DFT results

HSE06 gives Sr3CoC3P2N in Pm a volume of the unit cell (20 atoms) of 419.7 Å³ and a volume per atom of 20.99 Å³. LDA predicts that ZrVN in P3m1 has a conventional cell volume of 38.46 Å³ and a number of formula units Z of 1. PBEsol predicts that Ba4In2Te3Se5 in P1 has a cell volume of 462.1 Å³ and a number of formula units Z of 1. r²SCAN gives MgAl3C3 in P63/mmc a volume of the conventional unit cell of 160.6 Å³ and a number of atoms in the cell of 14. r²SCAN gives CrTiN2 in R-3m a unit cell volume (hexagonal axes, 12 atoms) of 110.0 Å³. r2SCAN+rVV10 predicts that Bi2Hf5S13 in C2/m has a unit cell volume (40 atoms) of 962.4 Å³ and a volume per atom of 24.06 Å³. r²SCAN predicts that V2BrCl3 in R-3m has a unit cell volume (hexagonal axes) of 828.4 Å³ and a number of atoms in the cell of 36. r²SCAN predicts that Ra2LaRuO6 in Fm-3m (remark: not the ground state) has a unit cell volume of 647.3 Å³, a number of formula units Z of 4 and a volume per atom of 16.18 Å³. r²SCAN predicts that Zr9Mo4O3 in P63/mmc has a conventional cell volume of 550.7 Å³ and a number of atoms in the cell of 32. r2SCAN+rVV10 gives Sc2Al2GaN5 in R-3m a unit cell volume (hexagonal axes, 30 atoms) of 290.5 Å³. LDA gives RbTlP in C2/m a unit-cell volume of 337.7 Å³ and a number of formula units Z of 4. r2SCAN+D3(BJ)-ATM predicts that Pt2CuAl in P4/mmm has a unit cell volume (Z = 1) of 54.62 Å³ and a volume per atom of 13.65 Å³. r²SCAN gives Y2CF2 in P-3m1 a volume of the unit cell of 73.50 Å³ and a number of atoms in the cell of 5. r²SCAN predicts that Y2PtC in P63/mmc has a unit-cell volume (Z = 2) of 157.7 Å³. EAM (force field) gives TiMo2 in P-3m1 a volume of the unit cell (3 atoms) of 48.98 Å³ and a volume per atom of 16.33 Å³. LDA predicts that PuAl3 in Pm-3m (remark: not the ground state) has a conventional cell volume (4 atoms) of 73.38 Å³. LDA predicts that NbFeSb half-Heusler has a unit-cell volume (Z = 4) of 199.8 Å³ and a volume per atom of 16.65 Å³. HSE06 gives Cu2ZnGeTe2S2 in Fmm2 a unit cell volume (32 atoms) of 735.3 Å³ and a volume per atom of 22.98 Å³. PET-OMat-S (machine-learned potential) gives Cu2Co2AsSb in P4mm a cell volume of 86.63 Å³ and a number of atoms in the cell of 6. TPSS gives VFe2Be in Fm-3m a conventional cell volume (16 atoms) of 162.3 Å³ and a volume per atom of 10.14 Å³. PET-OMat-S (machine-learned potential) predicts that MoCo2 in I41/amd has a conventional cell volume (24 atoms) of 289.1 Å³ and a volume per atom of 12.05 Å³. rigid-ion Morse (force field) predicts that SnGeO4 in I-4m2 has a unit cell volume of 140.3 Å³ and a number of formula units Z of 2. PBEsol predicts that ScGaAl2Se6 in R3 has a conventional cell volume (hexagonal axes) of 643.7 Å³ and a number of atoms in the cell of 30. r²SCAN predicts that CaLaCr2O6 in Pmn21 has a volume of the unit cell (Z = 2) of 221.8 Å³. PBE gives GdMnBr in P-3m1 a conventional cell volume of 159.8 Å³ and a number of formula units Z of 2. PET-OMat-S (machine-learned potential) predicts that In2AlGaP2As2 in P2 has a unit cell volume (8 atoms) of 199.5 Å³ and a volume per atom of 24.94 Å³. r²SCAN predicts that Nb3As in Pm-3n has a cell volume V of 134.6 Å³ and a number of formula units Z of 2. PBE+D3(BJ) predicts that SnSeTe in P63mc has a cell volume of 163.1 Å³, a number of atoms in the cell of 6 and a volume per atom of 27.19 Å³. r2SCAN+rVV10 gives C8H20N10Ni in P21/c a unit cell volume of 617.8 Å³, a number of formula units Z of 2 and a volume per atom of 7.920 Å³. PET-OMAD-S (machine-learned potential) gives CsLiBr2 in Immm a cell volume V (16 atoms) of 526.4 Å³. PBEsol gives HgAs2O6 in P-31m a cell volume V (9 atoms) of 104.5 Å³. r²SCAN predicts that RuAl2Si in Cmcm has a cell volume of 234.7 Å³, a number of formula units Z of 4 and a volume per atom of 14.67 Å³.